First-principles data

r2SCAN meta-GGA gives an In atom occupying a Li lattice site in LiAuSn2 (No. 164) (1-in-9 replacement) an average DOS within approximately ±0.4 eV of the Fermi level of 0.310 states/eV per atom.